MoCr4Ir (F-43m, no. 216)
functional: r²SCAN
calculated band gap: 0.00 eV